Computed values

When a vacancy of O next to a vacancy of O in bixbyite In2O3 in Ia-3 is calculated with PBE0, the transition level ε(+4/+2) measured from the VBM is 1.91 eV.

When the Cu-Ag-Zn compound CuAgZn₄ in P4/mmm, No. 123 is calculated with r2SCAN, the shortest Cu–Zn bond length is 2.53 Å, the smallest zinc–zinc separation d_min is 2.62 Å and the shortest Ag–Zn bond length is 2.74 Å.

We ran PET-MAD-S 1.6 (machine-learned potential) on a neutral vacant arsenic site (site 2 of 2) in Al₂In₂NAs₃ in Amm2, No. 38 (32-atom supercell, referenced to the pure elements) and found that its E_form is 1.5 eV.

We ran Meep, on r²SCAN+rVV10 with the gap of HSE06 on cadmium tin nitride (CdSnN₂) in Pna2₁, No. 33 and found that its extinction ratio of the wire grid at 193 nm is 38.5 dB and its pass-axis transmittance of the wire grid at 193 nm is 29 %.